First-principles data

* Ba3NiO4 in R-3: r2SCAN+U 1D u_rms(Ba) at 298 K 0.095 Å, 1D u_rms(Ni) at 298 K 0.092 Å, 1D u_rms(O) at 298 K 0.112 Å
* CrH2 in I4/mmm: r2SCAN 1D u_rms(Cr) at 298 K 0.075 Å, 1D u_rms(H) at 298 K 0.138 Å